DFT results

formula	symmetry	theory	result
Rh2BeO4	Fd-3m, no. 227	r2SCAN	cell volume V (Z = 8) 535.4 Å³
Mg4LaCd	P4/mmm	WC	cell volume V (6 atoms) 144.8 Å³